Calculated properties

Q: What does DFT (PBE) give for beta-silver cadmium iodide (I-4)?
A: The cell volume V is 558.9 Å³ and the number of atoms in the cell is 14.

Task: estimate the SevenNet-l3i5 (machine-learned potential) result for Zr7HfO16 (P1).
Answer: cell volume V (24 atoms) 292.3 Å³